First-principles data

With DFT (r2SCAN), we obtain for ordered K0.5Na0.5F (space group R-3m, No. 166) a volume of the conventional unit cell (hexagonal axes, 12 atoms) of 274.5 Å³.
With DFT (r2SCAN), we obtain for La2InTe (space group R-3m) a volume of the conventional unit cell (hexagonal axes) of 420.8 Å³ and a number of atoms in the cell of 12.
With r²SCAN+rVV10, we obtain for EuGeBr4 (space group C2, No. 5) a volume of the conventional unit cell of 394.8 Å³ and a number of formula units Z of 2.
Calculations on GdTiO3 (space group Pnma) with PBE+U yield a volume of the conventional unit cell of 240.4 Å³ and a number of atoms in the cell of 20.
With DFT (r2SCAN), we obtain for Sn4GeSi3 (space group Pmm2, No. 25) a volume of the conventional unit cell of 219.6 Å³ and a number of formula units Z of 1.
With B3LYP, we obtain for CuMg2GaS4 (space group I-42m, No. 121) a volume of the conventional unit cell of 344.6 Å³ and a number of atoms in the cell of 16.
Calculations on MgCd2Te3 (space group Cmc21, No. 36) with TM yield a volume of the conventional unit cell (Z = 4) of 815.3 Å³.
With DFT-PBEsol, we obtain for rock-salt indium monotelluride a volume of the conventional unit cell of 233.4 Å³, a number of atoms in the cell of 8 and a volume per atom of 29.18 Å³.
With DFT (r2SCAN), we obtain for Sc2Ga2AlN5 (space group C2/m, No. 12) a volume of the conventional unit cell of 201.9 Å³ and a number of atoms in the cell of 20.
Calculations on LaAg (space group Pm-3m) with DFT-PBEsol yield a volume of the conventional unit cell (2 atoms) of 52.88 Å³ and a volume per atom of 26.44 Å³.
With PET-OMAD-S (machine-learned potential), we obtain for HfV3Al2C2 (space group P3m1, No. 156) a volume of the conventional unit cell of 102.0 Å³, a number of formula units Z of 1 and a volume per atom of 12.75 Å³.
With r²SCAN+U+rVV10, we obtain for thallium metavanadate (space group Pnma, No. 62) a volume of the conventional unit cell of 328.4 Å³ and a number of atoms in the cell of 20.
Calculations on Co3Ni8 (space group C2/m, No. 12) with DFT (r2SCAN) yield a volume of the conventional unit cell of 232.1 Å³, a number of atoms in the cell of 22 and a volume per atom of 10.55 Å³.
With DFT-PBEsol, we obtain for SnV16S24 (space group P-1, No. 2) a volume of the conventional unit cell of 651.1 Å³ and a number of atoms in the cell of 41.
With DFT (r2SCAN), we obtain for Li2C (space group C2/m) a volume of the conventional unit cell of 118.6 Å³ and a number of formula units Z of 4.
Calculations on CaCd3O4 (space group Pm-3m, No. 221) with DFT (LDA) yield a volume of the conventional unit cell of 101.4 Å³ and a number of formula units Z of 1.
With DFT (r2SCAN), we obtain for Rh4AuSb12 (space group Im-3, No. 204) a volume of the conventional unit cell of 811.6 Å³ and a number of formula units Z of 2.
With DFT (r2SCAN), we obtain for Sc3RuSi3 (space group Pnma, No. 62) a volume of the conventional unit cell (28 atoms) of 479.1 Å³.
With DFT-PBEsol, we obtain for Ca4MgIn3 (space group R-3m, No. 166) a volume of the conventional unit cell (hexagonal axes) of 665.7 Å³, a number of atoms in the cell of 24 and a volume per atom of 27.74 Å³.
With DFT (r2SCAN), we obtain for Cs3MnH5 (space group I4/mcm) a volume of the conventional unit cell (36 atoms) of 872.3 Å³.
With r²SCAN+rVV10, we obtain for YCuSiSe4 (space group I-4) a volume of the conventional unit cell of 318.8 Å³ and a number of formula units Z of 2.
With DFT-PBEsol, we obtain for ScGa2AlN4 (space group P2/m, No. 10) a volume of the conventional unit cell of 77.03 Å³, a number of formula units Z of 1 and a volume per atom of 9.629 Å³.
Calculations on CaHgSn (space group R3m) with r²SCAN+rVV10 yield a volume of the conventional unit cell (hexagonal axes, 27 atoms) of 715.5 Å³.
With r²SCAN+SOC, we obtain for SrMg2InGa (space group Fmm2) a volume of the conventional unit cell of 520.1 Å³ and a number of formula units Z of 4.